DFT results

Ru$_{3}$NiAl$_{4}$ (#65), +0.8% uniaxial strain parallel to [001] by r²SCAN => longest Ni bond length in the first coordination shell 3.025 angstrom, mean strain normal to the load axis -0.223 %